Calculated properties

| Compound | Space group | System | Method | Remark | Result |
|---|---|---|---|---|---|
| cubic VMn2Fe | F-43m | - | r2SCAN meta-GGA | - | K0 79 GPa |
| Cu2CdO4 | I41/amd | - | r2SCAN meta-GGA | - | ΔEf -0.80 eV atom⁻¹ |
| orthorhombic Ba2Ge2Se5 | Pnma | T/K = 300 | r²SCAN+rVV10 | - | a-axis lattice thermal conductivity 1.0 W/m·K; lattice thermal conductivity along [010] 0.93 W/m·K; lattice thermal conductivity along the c axis 0.96 W/m·K |
| tetragonal ZrNi2Ge3 | I4/mmm | (001)-oriented surface, 11.9 Å slab | DFT-LDA | doubtful: it includes the strain energy of another functional's geometry | surface energy per unit area 1.58 J/m^2 |
| rhombohedral LaIr3Si7 | R-3c | - | r2SCAN meta-GGA | - | rate of change of the band gap with pressure -8.4 meV/GPa; computed band gap volume deformation potential 1.51 eV; computed hydrostatic deformation potential of the lowest direct gap (dE/d ln V) 0.85 eV; incompressibility K 180 GPa |
| cubic Fr2UBr6 | Fm-3m | - | r²SCAN+U | - | energy above hull (E_hull) 0.0 meV/atom; crystallographic density Dx 5.31 g/cm³ |
| orthorhombic CaBi2Ta2O9 | - | Sn_Bi center, at the defect's most favorable μ limit | r²SCAN with HSE06 band edges | - | formation energy in the +1 charge state with the Fermi level at the valence band maximum -0.94 eV; formation energy in the 0 charge state with the Fermi level at the valence band maximum 1.72 eV; formation energy in the -1 charge state with the Fermi level at the valence band maximum 4.01 eV |
| monoclinic BeZnSi2As4 | C2 | - | PET-MAD-S 1.6 (machine-learned potential) | - | ΔEf -0.28 eV atom⁻¹ |
| wurtzite MgTe | - | mobile holes (h⁺) | HSE06+SOC | - | peak relaxation-time-normalized power factor at 300 K 7.2 ×10¹⁰ W/(m K² s); peak relaxation-time-normalized power factor at 600 K 20 ×10¹⁰ W/(m K² s); peak relaxation-time-normalized power factor at 900 K 34 ×10¹⁰ W/(m K² s) |
| rhombohedral CdIn4As4S | R3m | C_As center, crystallographic site 3a located at 0, 0, 0.75 | r²SCAN+rVV10 with HSE06 band edges | - | E(−1/0) - E_VBM 0.04 eV; E_CBM - E(−1/0) 0.44 eV |
| triclinic C8H14N2O7 | P-1 | - | r²SCAN+rVV10 | - | energy offset between the first and second valence bands 0.24 eV |
| monoclinic SrZnTeO5 | C2/c | - | r2SCAN meta-GGA | - | EFG Vzz (Sr) 12.6 ×10²¹ V/m²; ηQ(Sr) 0.15; size of the Sr NMR quadrupolar coupling CQ 92.7 MHz; frequency of the uppermost Sr NQR line 15.4 MHz; EFG Vzz (Zn) 2.83 ×10²¹ V/m²; ηQ(Zn) 0.47 |
| orthorhombic ScHf2Zn2 | Cmcm | - | r2SCAN meta-GGA | - | EFG Vzz (Sc) -2.26 ×10²¹ V/m²; ηQ(Sc) 0.46; size of the Sc NMR quadrupolar coupling CQ 12.0 MHz; frequency of the uppermost Sc NQR line 2.52 MHz |
| triclinic KIBr6 | P1 | - | r²SCAN+rVV10 shifted to the HSE06 gap | - | principal refractive index at 589 nm (23° from a) 2.41; principal index of refraction at λ = 589 nm with vibration direction 46° from c 2.55; principal refractive index at 589 nm (20° from b) 2.69 |
| rhombohedral InNbF6 | R-3m | - | HSE06 hybrid DFT | - | computed band gap 3.87 eV |
| cubic Ca6ZrS8 | Fm-3m | - | DFT (PBEsol) | - | directionally averaged hole effective mass (harmonic mean) 0.612 m_0; Voigt–Reuss–Hill shear modulus 36.39 GPa; E_Hill 89.34 GPa; second-order elastic constant C11 119.0 GPa; second-order elastic constant C12 22.44 GPa |